Calculated properties

Calculations on orthorhombic Ca$_{3}$(PO$_{4}$)$_{2}$ (Amm2, orthorhombic) with r2SCAN yield a ρ of 2.94 g/cm3. Experiment gives Ca3(PO4)2 (β, R3c) a density of 3.14 g/cm³.
Calculations on amorphous Hf59Al30Ti11 oxide with r²SCAN+rVV10 (remark: a learned potential made the glass) yield a mass density of 7.25 g/cm3.
Calculations on rhombohedral Zn$_{2}$TeS (R3m, rhombohedral) with r²SCAN+rVV10 yield a ρ of 5.11 g/cm3, a decomposition energy (negative if stable) of 83 meV/atom and a cohesive energy E$_{c}$ of 2.91 eV per atom.
With r2SCAN, we obtain for cubic HfFeCu$_{2}$ (Fm$\bar{3}$m, cubic) a ρ of 10.49 g/cm3, a decomposition energy (negative if stable) of 242 meV/atom, a cohesive energy E$_{c}$ of 4.65 eV per atom and a density of states at the Fermi level of 0.87 per eV per atom.